Calculated properties

WMoSe$_3$S (space group P-6m2) / r2SCAN+rVV10 and r2SCAN / hole Fröhlich coupling constant 0.023 / hole polaron binding energy 0.82 meV / hole polaron effective mass 0.82 m_e
Cu$_2$InAlTe$_4$ (space group I-42m) / r2SCAN+rVV10 and r2SCAN / hole Fröhlich coupling constant 0.270 / hole polaron binding energy 6.4 meV / average LO phonon energy 24 meV
Ba$_5$TeS$_4$ (space group C2/m) / r2SCAN+rVV10 and r2SCAN / hole Fröhlich coupling constant 3.05 / hole polaron binding energy 88 meV / hole polaron effective mass 2.0 m_e / average LO phonon energy 28 meV
Ti$_2$Pt$_2$InSb (space group I-42d) / DFT-r2SCAN / hole Fröhlich coupling constant 0.341 / hole polaron binding energy 9.6 meV / hole polaron effective mass 1.5 m_e / average LO phonon energy 28 meV